DFT results

tetragonal V$_2$MoAu [P4/mmm, no. 123] by AM05 => cell volume V 58.00 Å³, number of atoms in the cell 4, volume per atom 14.50 Å³
tetragonal YTaPb [P4/nmm, no. 129] by r2SCAN+rVV10 => unit-cell volume 144.5 Å³, number of formula units Z 2
AgGeSiP3 [P1] by SevenNet-0 (machine-learned potential) => unit cell volume (6 atoms) 125.7 Å³
SrCa3O8 [P2] by SevenNet-0 (machine-learned potential) => unit cell volume 163.2 Å³, number of formula units Z 1
anatase TiO$_2$ by LDA => unit cell volume 132.6 Å³, number of formula units Z 4
tetragonal Fe$_2$MnSi [P4$_2$/mmc, no. 131] by r2SCAN => unit cell volume 93.52 Å³, number of formula units Z 2
monoclinic Nb$_{10}$MoW [C2/m, no. 12] by PET-MAD-S 1.6 (machine-learned potential) => cell volume (24 atoms) 426.3 Å³
monoclinic RbKI$_2$O$_6$ [Pm, no. 6] by vdW-DF3-opt2 => unit cell volume 176.4 Å³, number of formula units Z 1, volume per atom 17.64 Å³
Ni2Al2Si [P3m1] by r2SCAN => volume of the unit cell (Z = 1) 64.50 Å³
Mg2Zr2Au2AgZn [P-4m2] by HSE06 => cell volume (8 atoms) 147.9 Å³, volume per atom 18.49 Å³
orthorhombic AlAsO$_3$ [Pnma, no. 62] by rev-vdW-DF2 => unit cell volume 198.8 Å³, number of atoms in the cell 20
orthorhombic Fe$_2$Pt [Cmmm, no. 65] by r2SCAN => unit cell volume 161.3 Å³, number of formula units Z 4
MoS2 [P21/m] by r2SCAN+D3(BJ) => unit cell volume 217.8 Å³, number of formula units Z 4
KLaCo3Ge3 [P4/nmm] by PBEsol => unit cell volume (Z = 2) 325.6 Å³
hexagonal HgSe [P6$_4$22, no. 181] by PBE => unit cell volume 163.7 Å³, number of atoms in the cell 6, volume per atom 27.28 Å³
rhombohedral VTiC$_2$ [R$\bar{3}$m, no. 166] by PET-OMat-S (machine-learned potential) => volume of the unit cell (hexagonal axes) 114.7 Å³, number of formula units Z 3